Simulation summary

r2SCAN+rVV10 predicts that Zn4Te3Se (P-43m) (at 300 K) has a cubic-to-harmonic force ratio in percent at classical thermal displacements of 21, a percentage share of four-phonon interactions in the scattering of heat-conducting phonons of 18 and a percentage contribution of tunneling to thermal conductivity of 2.
r²SCAN predicts that Cd4Al6O12Te (I-43m, No. 217) (at 600 K) has a cubic-to-harmonic force ratio in percent at classical thermal displacements of 22, a percentage share of four-phonon interactions in the scattering of heat-conducting phonons of 14 and a percentage contribution of tunneling to thermal conductivity of 14.
r²SCAN predicts that Ho2CuGe4O12 (P-1, No. 2) (at 300 K) has a cubic-to-harmonic force ratio in percent at classical thermal displacements of 15, a percentage share of four-phonon interactions in the scattering of heat-conducting phonons of 15 and a percentage contribution of tunneling to thermal conductivity of 9.
r²SCAN gives CaSe2O5 (calcium pyroselenite) (Pbcn, No. 60) (at 300 K) a cubic-to-harmonic force ratio in percent at classical thermal displacements of 16.
r²SCAN predicts that Rb2Zr(IO3)6 (R-3, No. 148) (at 300 K) has a cubic-to-harmonic force ratio in percent at classical thermal displacements of 16, a percentage share of four-phonon interactions in the scattering of heat-conducting phonons of 12 and a percentage contribution of tunneling to thermal conductivity of 32.
r²SCAN gives IrGe (iridium germanide) (Pnma, No. 62) (at 600 K) a cubic-to-harmonic force ratio in percent at classical thermal displacements of 27, a percentage share of four-phonon interactions in the scattering of heat-conducting phonons of 10 and a percentage contribution of tunneling to thermal conductivity of 8.
r²SCAN predicts that NiC2N4H2 (nickel(II) bis(hydrogencyanamide)) (Pnnm, No. 58) (at 300 K) has a cubic-to-harmonic force ratio in percent at classical thermal displacements of 16.
r²SCAN predicts that IrGeP (Pmn21) (at 300 K) has a cubic-to-harmonic force ratio in percent at classical thermal displacements of 13, a percentage share of four-phonon interactions in the scattering of heat-conducting phonons of 3 and a percentage contribution of tunneling to thermal conductivity of 0.00.